Calculated properties

Formula & Space group & Functional & Result \\
\hline
Cs$_{4}$NiAs$_{2}$ & R$\bar{3}$m, #166 & r2SCAN+rVV10 & paramagnetic Curie temperature θ$_{p}$ -41 K \\
CuTiVS$_{4}$ & Pmma, #51 & r2SCAN & cell volume per atom 17.5 Å^3/atom \\
Y$_{3}$BiS$_{6}$ & R$\bar{3}$, #148 & r2SCAN+rVV10 & root-mean-square displacement of Y along one axis at 298 K 0.097 Å; root-mean-square displacement of Bi along one axis at 298 K 0.101 Å; root-mean-square displacement of S along one axis at 298 K 0.106 Å \\
Ca$_{2}$Pt$_{3}$Au$_{4}$ & Fmmm, #69 & r2SCAN & bare plasma frequency ω$_{pl}$ 4.19 eV; √⟨v_F²⟩ 6.64 ×10⁵ m/s; figure of merit ρ$_{0λ}$ 19.1 ×10⁻¹⁶ Ω m²; smallest principal plasma frequency 3.94 eV; maximum plasma frequency 4.48 eV; ρλ product along the best axis 15.6 ×10⁻¹⁶ Ω m² \\